Formula & Symmetry & System & Method & Result \\
\hline
rhombohedral double perovskite Ba$_{2}$BiO$_{6}$Sb & - & oxygen-site nitrogen, defect formation energy minimized over growth conditions & r2SCAN with HSE06 band edges & defect formation enthalpy with the Fermi energy at midgap 2.77 eV \\
Sc4SbTe3 & I4/mmm & - & r2SCAN+rVV10 & crystal density 5.65 g/cc; E$_{compound}$ − E$_{competing}$ phases 50 meV atom⁻¹; cohesive energy E$_{c}$ 4.67 eV per atom; total DOS at the Fermi energy 0.58 per eV per atom \\
orthorhombic InPd$_{5}$ & Cmmm & shear strain of +3.6% between the [010] and [100] directions & vdW-DF-cx & DOS near E$_{F}$ (about ±0.2 eV) 0.892 states/eV per atom \\
orthorhombic MoPt$_{10}$Ta$_{5}$ & Immm & - & r2SCAN & crystal density 19.40 g/cc; average nearest-neighbor distance 2.767 Å; lattice constant a 7.863 Å; b-axis lattice constant 7.925 Å; cell length c 8.109 Å; mean nearest-neighbour (NN) distance of molybdenum for a coordination number of 12 2.796 Å \\
monoclinic Nb$_{10}$Ti & C2/m & - & r2SCAN & 46 component of the elastic stiffness tensor in Voigt notation -18.3 GPa \\
rhombohedral As$_{2}$CdK$_{3}$Rb & R3m & - & SevenNet-0 (machine-learned potential) & B$_{0}$ 12 GPa \\
hexagonal AgAuNa$_{2}$Se$_{2}$ & P$\bar{6}$m2 & - & r2SCAN & ΔE$_{f}$ -0.67 eV per atom \\
P63/mmc Co(0001) on P6/mmm ThNi2(0001), fit 2 & - & - & r2SCAN+rVV10 & W$_{sep}$ 4.04 J/m2; minimum atom–atom distance between film and substrate 2.43 Å; work function difference (Co minus ThNi$_{2}$) 0.510 eV \\
monoclinic Ca$_{2}$Cu$_{2}$Mg & C2/c & - & r2SCAN & 44 component of the elastic stiffness tensor in Voigt notation 18.3 GPa; 55 component of the elastic stiffness tensor in Voigt notation 24.4 GPa; 66 component of the elastic stiffness tensor in Voigt notation 18.4 GPa; 15 component of the elastic stiffness tensor in Voigt notation -8.2 GPa; 25 component of the elastic stiffness tensor in Voigt notation -1.3 GPa; 35 component of the elastic stiffness tensor in Voigt notation 3.9 GPa \\
(11$\bar{2}$0) trigonal CCrNW surface & P3m1 & 7.0 Å thick film & optB86b-vdW & work function Φ 4.86 eV \\
Mn3NpO6F2 & C2/m & 237Np Mössbauer spectrum & r2SCAN & δ(Np) relative to NpAl$_{2}$ -53 mm/s \\
orthorhombic GeRh$_{2}$ & Pnma & - & r2SCAN & Δ$_{SC}$ 0.15 meV; relative variation of the superconducting energy gap Δ 33 %; London penetration depth λ$_{L}$ 80 nm; ξ 240 nm; γ (with electron-phonon mass enhancement) 8.5 mJ/(K² mol of formula units); Fermi-level density of states g(E$_{F}$) summed over spin 0.81 per eV per atom \\